formula & symmetry & case & theory & remark & result \\
\hline
BaCaZnSb2 & Cmc21 & - & r2SCAN+SOC & The undoped crystal's own electrons and holes change the coefficient by 10 μV/K or more up to 10¹⁸ per cm³ at 300 K, up to 10¹⁹ at 600 K and up to 10¹⁹ at 900 K, and the second set's often at heavier doping and lower temperature too. Those values, of which some even have their sign reversed, hang on the gap, and on giving electrons and holes the same relaxation time. r2SCAN usually makes a gap too narrow. HSE06 gives these bands a gap of 0.36 eV & undoped thermopower at 300 K with ∇T along a -282 μV K⁻¹; undoped thermopower at 600 K with ∇T along a -187 μV K⁻¹; undoped thermopower at 900 K with ∇T along a -156 μV K⁻¹; intrinsic Seebeck coefficient along the b axis at 600 K 72 μV K⁻¹; intrinsic Seebeck coefficient along the b axis at 900 K 62 μV K⁻¹ \\
FrK2Sc(PO4)2 & P-3m1 & - & r²SCAN & - & Vzz(Fr) -0.112 ×10²¹ V/m²; EFG asymmetry parameter η at the Fr site 0.00; Vzz(K) 0.51 ×10²¹ V/m²; EFG asymmetry parameter η at the K site 0.00; magnitude of CQ(K) 0.737 MHz; highest NQR transition frequency for K 0.368 MHz \\
Ca2CrSbO6 & C2/m & - & PET-OMat-S (machine-learned potential) & - & lowest zone-centre optic mode frequency (negative when imaginary) 90.10 cm^-1 \\
Ca4HoO(BO3)3 & Cm & at a temperature of 300 K & r²SCAN & - & κ_lat 1.7 W/(m K); lattice thermal conductivity κL for 100 nm grains 1.5 W/(m K); lattice thermal diffusivity (D_lat) 0.72 mm²/s; isochoric heat capacity per unit volume 2.32 MJ/(m³ K) \\
lawsonite (CaAl2Si2O7(OH)2·H2O) & Pnma & - & HSE & - & computed Eg 7.1 eV \\
Ca4ZnO5 & I4 & - & r²SCAN & - & minimum Zn–O interatomic distance 2.05 angstrom; minimum Ca–O interatomic distance 2.32 angstrom \\
melt-quenched amorphous Sb0.53Te0.26Se0.21 & - & - & r2SCAN with HSE06's shift & a learned potential made the glass; this method failed a lab check: Tauc gap, between like materials & computed Tauc gap energy ET 0.563 eV \\
Heusler FeCo2Ga & - & Nb dopant on a Fe site (Nb_Fe), 1 of 8 replaced & r²SCAN & - & substitution energy E_sub 0.0 eV \\
VWCr2 & F-43m & - & r²SCAN & - & unscreened Drude ħω_p 5.48 eV; ħω of the lowest plasmon 11.00 eV; total solar absorptance of an opaque surface 39 %; visible light transmittance of a 10 nm film 14 %; avg. Im ε_inter for λ from 800 to 2500 nm 34 \\
CaAg4Au8 & I4/mmm & - & r²SCAN & - & interband ε2 at 0.5 eV 94; interband ε2 at 0.75 eV 85; interband ε2 at 1 eV 41; interband ε2 at 1.25 eV 24; interband ε2 at 1.5 eV 16; interband ε2 at 2 eV 7.3 \\
La3Ga2CrO9 & P-3m1 & - & r2SCAN+U & - & m* of holes parallel to the (001) plane 4.1 m_0; c-axis hole mass mh,c 5.2 m_0 \\
Cs2KMoF6 & Fm-3m & (100) surface, ending in half a plane of Cs over F, from the bulk band edges & r2SCAN+U & - & surface EA -0.6 eV \\
Hf2FePtSb2 & I-42d & - & HSE & - & computed Eg 1.7 eV \\
K2Al2Te3S & C2 & - & HSE & - & computed Eg 3.4 eV \\
LaCo2SiP & I4mm & - & r²SCAN & - & Vzz(La) -4.78 ×10²¹ V/m²; EFG asymmetry parameter η at the La site 0.00; magnitude of CQ(La) 23.8 MHz; highest NQR transition frequency for La 5.10 MHz; Vzz(Co) -2.78 ×10²¹ V/m²; EFG asymmetry parameter η at the Co site 0.11 \\
PtSn3S8 & R-3m & - & HSE & - & computed monolayer energy gap 2.42 eV \\
InGaZnO4 & P2/m & W–Sn defect pair (W_In–Sn_Ga), ordered alloy & PBE0 & Sn_Ga–W_In(+3) can rearrange into a lower defect & pairing energy for Sn_Ga (q = +1) + W_In (q = +2) -> (Sn_Ga-W_In) (q = +3) (positive means attraction) -0.55 eV \\
BaCu2P4 & Fddd & (010) surface, ending in 2 P over BaCu2 & r²SCAN & - & surface formation energy 0.8 J/m2 \\
Mg2TaIr3 & Cmmm & - & r²SCAN & - & Vzz(Ta) -0.72 ×10²¹ V/m²; magnitude of CQ(Ta) 54.9 MHz; highest NQR transition frequency for Ta 11.7 MHz \\
Ga5BP6 & Pmm2 & - & HLE17 & doubtful & electron effective mass m* 0.41 m_0 \\
NbRhGe & F-43m & - & GGA-PBEsol & - & lowest zone-centre optic mode frequency (negative when imaginary) 203.2 cm^-1; birefringence Δn (ne − no) 0.000 \\
MgTa3Ru4 & Pmmm & - & r²SCAN & - & μ0M 0.009 T; spin polarisation at the Fermi level 11 % \\
Zr5Ni2Pt & I4/mcm & - & r²SCAN & - & computed Eg 0.0 eV \\
Sr2Pt3CuGa4 & P-4m2 & - & r²SCAN & - & mean atomic volume 20 Å3/atom \\
Cu2FeI4 & I-42m & - & LDA & - & net magnetic moment μ 0.0 μB/atom \\
Bi1.8Lu0.2Sn2O7 & Fd-3m & random solid solution & HSE & The cell didn't keep the structure that is given, since the atoms of one kind of site moved 0.35 Å together, so its values are those of a distorted form & computed Eg 4.0 eV \\
C16H12N2O8Zn & Fdd2 & - & r2SCAN+rVV10 & - & c-axis hole mass mh,c 7.7 m_0 \\
Sc5Co2RhIn2 & P4/mbm & - & r²SCAN & - & Weiss temperature 248 K \\
tetragonal BaTiO3 (100) grown on Ba3P2O8 (0001) & - & - & r2SCAN+rVV10 with HSE06 band edges & - & barrier height for holes going from the film to the substrate 0.928 eV; barrier height for electrons going from the substrate to the film -2.85 eV \\
rhombohedral MoS2 (0001) on top of hexagonal CdS (0001)B, coincidence cell 2 & - & - & r2SCAN+rVV10 & - & interface separation energy 0.399 J/m2; shortest nearest-neighbour distance across the interface 2.56 angstrom; potential step due to the interface dipole -0.344 eV \\
BaCoSn3 & I4mm & 119Sn Mössbauer spectrum & r²SCAN & - & mean isomer shift δ with respect to CaSnO3 or SnO2 2.19 mm/s \\
Rh5CuIn6 & P2/m & - & r²SCAN & - & computed Eg 0.0 eV \\